r2SCAN gives ScTa2N2 in R-3m a net magnetic moment μ of 0.00 μB/atom. HSE06 predicts that Mg2CdZnSe4 in Pmm2 has a calculated electronic band gap of 2.62 eV. r²SCAN+rVV10 predicts that Ca6ZrSe8 in Fm-3m (temperature: 600 K) has an upper cut-off frequency enclosing 50% of the integrated spectral thermal conductivity κ(ω) of 55 cm-1 and an upper cut-off frequency enclosing 90% of the integrated spectral thermal conductivity κ(ω) of 143 cm-1. r2SCAN predicts that MgZrSb in I4/mmm has a volumetric mass density of 5.59 g cm⁻³, an energy above the lowest-energy combination of other phases of 48 meV atom⁻¹, an atomisation energy per atom of 3.91 eV/atom and a N(E_F) of 0.47 per eV per atom.